Crystal  Symmetry  Functional  Remark  Magnetic moment [μB/formula unit]
La3MoAs5  P21/m  r2SCAN+rVV10  the magnetic order is undecided  0.00
FrRbMnF₅  Pmmm  r2SCAN+rVV10  -  0.00
ScFe2Ga4  I4/mmm  PBEsol  another spin order may be lower  3.41
Rb₂AlS₂I  Cmmm  HSEsol  -  0.00
KVH₃  Pm3̄m  PBE  -  0.00
Ca₂SnTe₃  P3̄m1  HSE06+D3  -  0.00
Heusler ScNi₂In  -  r2SCAN+rVV10  -  0.00
LaCo₉Ge₄  I4/mcm  r2SCAN  -  13.25
V6SiSb  Pm-3  r2SCAN  -  0.00
CoPtPdNi  P4mm  WC  another spin order may be lower  3.26
TiRu₃Ge₂  P3̄m1  revTPSS  -  0.00
NbO₂ (niobium dioxide)  P4₂/n  r2SCANh  -  0.00
SiHI  P2₁/m  r2SCAN+D4  -  0.00
InNb₁₆V₁₅O₈₀  Cm  r2SCAN  the magnetic order is undecided  2.00
Ta₂VCu  P4₂/mmc  PBEsol  another spin order may be lower  0.67
Th₂Ta₂Fe₁₅  R3̄m  r2SCAN  -  34.56